Calculated properties

Within DFT (PBEsol), Pb3SnSe2Te2 (R3m) is found to have a cell volume (hexagonal axes, Z = 3) of 725.9 Å³.
CuSn2 (Fm-3m) was studied in rSCAN, where its cell volume equals 266.7 Å³ and its number of formula units Z equals 4.
Within DFT (PBEsol), A15 V3Sn is found to have a cell volume of 117.6 Å³, a number of formula units Z of 2 and a volume per atom of 14.71 Å³.
Within DFT (PBEsol), Sc2Hf2Pd9Pt3 (C2/m) is found to have a cell volume (32 atoms) of 493.7 Å³ and a volume per atom of 15.43 Å³.
Within vdW-DF2, PbSn4S5 (R-3m) is found to have a cell volume (hexagonal axes) of 841.5 Å³ and a number of atoms in the cell of 30.
SrCaTi2O6 (I-42m) was studied in r2SCAN meta-GGA, where its cell volume equals 232.3 Å³ and its number of formula units Z equals 2.
Within DFT (PBE), K2MgNi4Ge3 (I4/mmm) is found to have a cell volume of 393.8 Å³, a number of formula units Z of 2 and a volume per atom of 19.69 Å³.
Hf2BO (R-3m) was studied in DFT (PBEsol), where its cell volume (hexagonal axes) equals 152.6 Å³ and its number of formula units Z equals 3.
Re2Se3S (P-1) was studied in r2SCAN+rVV10, where its cell volume (12 atoms) equals 244.7 Å³.
Mg9ZnCd2O12 (C2/m) was studied in MACE-MPA-0 (machine-learned potential), where its cell volume (48 atoms) equals 496.9 Å³.
orthorhombic germanium(II) sulfide was studied in rev-vdW-DF2, where its cell volume equals 166.6 Å³, its number of formula units Z equals 4 and its volume per atom equals 20.83 Å³.
Within DFT (PBEsol), RbCuO2 (Cmcm) is found to have a cell volume (16 atoms) of 307.8 Å³.
LaPt2Ga (P63/mmc) was studied in BEEF-vdW, where its cell volume equals 170.6 Å³, its number of atoms in the cell equals 8 and its volume per atom equals 21.32 Å³.
Within EAM (force field), CoPt3Pd4 (C2/m) is found to have a cell volume of 228.7 Å³, a number of formula units Z of 2 and a volume per atom of 14.29 Å³.
Within r2SCAN meta-GGA, rocksalt aluminum monophosphide (Fm-3m) is found to have a cell volume (8 atoms) of 128.6 Å³.
Within r2SCAN meta-GGA, La2Ni (Pnma) is found to have a cell volume (12 atoms) of 324.0 Å³.
NiAs-type beryllium telluride (P63/mmc) was studied in DFT (PBE), where its cell volume (Z = 2) equals 78.91 Å³ and its volume per atom equals 19.73 Å³.
Within r2SCAN+U+rVV10, Mn4(C2O4)(PO4)2·2H2O (P21/c) is found to have a cell volume of 594.4 Å³ and a number of formula units Z of 2.
Within MACE-MPA-0 (machine-learned potential), Na6Fe2O5 (Cm) is found to have a cell volume (Z = 2) of 410.6 Å³.
Sm5Zn4In (P4/mmm) was studied in r2SCAN meta-GGA, where its cell volume equals 245.6 Å³ and its number of formula units Z equals 1.
YSc2Au3 (P4/mmm) was studied in DFT-LDA, where its cell volume equals 114.3 Å³ and its number of atoms in the cell equals 6.
Within DFT (PBEsol), SrSn2As2 (R-3m) is found to have a cell volume (hexagonal axes) of 406.4 Å³ and a number of formula units Z of 3.
Ti4PbC3 (R-3m) was studied in r2SCAN meta-GGA, where its cell volume (hexagonal axes, Z = 6) equals 613.0 Å³.
Pt2Au (Fd-3m) was studied in HSE06 hybrid DFT, where its cell volume (Z = 8) equals 406.2 Å³ and its volume per atom equals 16.93 Å³.